Simulation summary

## Gd2Ni2GeSi (P-6m2, hexagonal)
PBEsol+DMFT results
electronic heat capacity coefficient γ: 23.058 mJ/(mol K²)

## CrRh2Ni9 (P4/mmm, tetragonal)
PBEsol+DMFT results
electronic heat capacity coefficient γ: 112.79 mJ/(mol K²)

## molybdenum(IV) sulfide (MoS2) (R-3m, rhombohedral)
PBEsol+DMFT results
electronic heat capacity coefficient γ: 3.201 mJ/(mol K²)

## Ta2NbAsP2 (Amm2), (010) surface, 10.0 Å film
PBEsol+DMFT results
electronic heat capacity coefficient γ: 2.274 mJ/(mol K²)

## CaRhN (P4/mmm, tetragonal)
PBEsol+DMFT results
electronic heat capacity coefficient γ: 4.002 mJ/(mol K²)

## dinickel phosphide (Ni2P) (I4/mcm, tetragonal)
PBEsol+DMFT results
electronic heat capacity coefficient γ: 4.941 mJ/(mol K²)

## Ti2AgAl3 (R-3m, rhombohedral)
PBEsol+DMFT results
electronic heat capacity coefficient γ: 20.400 mJ/(mol K²)

## VFeGa, (110) film, about 10 Å thick, with Al for the outermost Ga
PBEsol+DMFT results
electronic heat capacity coefficient γ: 11.781 mJ/(mol K²)

## MgTiAuCu (F-43m, cubic)
PBEsol+DMFT results
electronic heat capacity coefficient γ: 6.484 mJ/(mol K²)

## Nb4ZrC4 (I4/m, tetragonal), constrained to the Hf4ZrC4 lattice
PBEsol+DMFT results
electronic heat capacity coefficient γ: 10.638 mJ/(mol K²)

## Fe3PdC (Pm-3m)
PBEsol+DMFT results
electronic heat capacity coefficient γ: 95.30 mJ/(mol K²)

## Ti2Cu3 (P4/nmm, tetragonal)
PBEsol+DMFT results
electronic heat capacity coefficient γ: 12.440 mJ/(mol K²)

## V2Ag5 (I4/mmm, tetragonal), constrained to the Ti2Ag5 lattice
PBEsol+DMFT results
electronic heat capacity coefficient γ: 21.441 mJ/(mol K²)

## Sc3VN4 (Cmmm, orthorhombic)
PBEsol+DMFT results
electronic heat capacity coefficient γ: 25.440 mJ/(mol K²)

## niobium diboride (NbB2) (R-3m, rhombohedral), constrained to the MoB2 lattice
PBEsol+DMFT results
electronic heat capacity coefficient γ: 0.822 mJ/(mol K²)
lab value: unstrained NbB2 (P6/mmm): Sommerfeld coefficient 2.361 mJ/(mol K²)

## FeCdGa5 (Ama2, orthorhombic)
PBEsol+DMFT results
electronic heat capacity coefficient γ: 7.917 mJ/(mol K²)

## Fe5Al4Si (P4/mmm, tetragonal)
PBEsol+DMFT results
electronic heat capacity coefficient γ: 46.31 mJ/(mol K²)

## La3Rh2NiSn3 (P-62m, hexagonal)
PBEsol+DMFT results
electronic heat capacity coefficient γ: 15.210 mJ/(mol K²)

## AgCu2GaS4 (Pmn21), -1% uniaxial strain along [001]
PBEsol+DMFT results
electronic heat capacity coefficient γ: 15.960 mJ/(mol K²)

## Li2NbO3 (Immm, orthorhombic)
PBEsol+DMFT results
electronic heat capacity coefficient γ: 3.798 mJ/(mol K²)

## HfVGe (P4/nmm), (100) surface, 3.7 Å film
PBEsol+DMFT results
electronic heat capacity coefficient γ: 11.475 mJ/(mol K²)

## PdCuPSeS (Cmc2_1, orthorhombic), constrained to the PdCuAsSeS lattice
PBEsol+DMFT results
electronic heat capacity coefficient γ: 3.460 mJ/(mol K²)

## VW8 (I4/mmm, tetragonal)
PBEsol+DMFT results
electronic heat capacity coefficient γ: 9.045 mJ/(mol K²)

## TiNiCuAl (F-43m, cubic), under an applied pressure of 4 GPa
PBEsol+DMFT results
electronic heat capacity coefficient γ: 5.308 mJ/(mol K²)

## BaCo2Si (P6_3/mmc, hexagonal)
PBEsol+DMFT results
electronic heat capacity coefficient γ: 19.152 mJ/(mol K²)

## titanium monosulphide (TiS) (P6_3/mmc, hexagonal)
PBEsol+DMFT results
electronic heat capacity coefficient γ: 4.746 mJ/(mol K²)

## CaMg2Ru (Cmcm, orthorhombic)
PBEsol+DMFT results
electronic heat capacity coefficient γ: 5.464 mJ/(mol K²)

## TaCo (P4/mmm, tetragonal)
PBEsol+DMFT results
remark: not the ground state
electronic heat capacity coefficient γ: 15.150 mJ/(mol K²)

## CaRuGa2 (P4/mmm, tetragonal)
PBEsol+DMFT results
electronic heat capacity coefficient γ: 3.280 mJ/(mol K²)

## Ta3WNi2 (Fmm2, orthorhombic)
PBEsol+DMFT results
electronic heat capacity coefficient γ: 12.996 mJ/(mol K²)

## Co2PtNi8 (C2/m, monoclinic)
PBEsol+DMFT results
electronic heat capacity coefficient γ: 226.1 mJ/(mol K²)

## Co7Al (Fm-3m), +0.75% biaxial strain in the (001) plane
PBEsol+DMFT results
electronic heat capacity coefficient γ: 67.616 mJ/(mol K²)